Task: estimate the GGA-PBEsol result for TiCo in Pm3̄m.
Answer: unit cell volume (Z = 1) 25.30 Å³

Q: What does SevenNet-l3i5+D3(BJ) (machine-learned potential) give for RbLiCd₃O₄ in Cm?
A: The cell volume V (18 atoms) is 284.8 Å³.

Q: What does r2SCAN meta-GGA give for Sr₂CaP₄ in Fdd2?
A: The volume of the unit cell is 1401 Å³, the number of atoms in the cell is 56 and the volume per atom is 25.02 Å³.

Task: estimate the SevenNet-l3i5 (machine-learned potential) result for Sc₃Rh₂Ag₃ in P6̄2m.
Answer: volume of the unit cell 151.1 Å³ and number of atoms in the cell 8

Q: What does r2SCAN meta-GGA give for Y₂Co₅GaB₂ in P4/mbm?
A: The volume of the unit cell (20 atoms) is 245.4 Å³ and the volume per atom is 12.27 Å³.

Task: estimate the GGA-PBEsol result for cubic barium disilicide.
Answer: unit-cell volume (Z = 4) 296.0 Å³ and volume per atom 24.67 Å³

Q: What does DFT-LDA give for Si2CGe in R3m?
A: The volume of the unit cell (hexagonal axes, 12 atoms) is 173.3 Å³ and the volume per atom is 14.44 Å³.

Q: What does PET-OMAD-S (machine-learned potential) give for In₄PSb₃ in Cm?
A: The unit cell volume (16 atoms) is 513.2 Å³.

Q: What does SevenNet-0 (machine-learned potential) give for Sr₅Cu in P4/mmm?
A: The cell volume V is 263.9 Å³ and the number of atoms in the cell is 6.

Q: What does PBE+D3(BJ) give for PbZnSeTe in R3m?
A: The unit-cell volume (hexagonal axes) is 374.5 Å³ and the number of atoms in the cell is 12.

Task: estimate the r2SCAN meta-GGA result for MnAu₆Ag₂ in C2/m.
Answer: unit-cell volume (18 atoms) 309.9 Å³ and volume per atom 17.22 Å³

Task: estimate the DFT-LDA result for HfZrCO in P4/mmm.
Answer: volume of the unit cell 47.00 Å³, number of atoms in the cell 4 and volume per atom 11.75 Å³